DFT results

compound, space group, functional, electron-phonon coupling constant λ
BaCd4Ge2, Cmmm, linear response in r2SCAN, 0.41